Computed values

Within LAK, monoclinic ordered Sr0.5Ca2.5P2 (space group C2) is found to have a volume of the unit cell of 602.6 Å³ and a number of atoms in the cell of 20.